Calculated properties

[DFT-r2SCAN] rhodium molybdenum oxide Rh₂MoO₆ in P4₂/mnm: calculated bandgap = 0.0 eV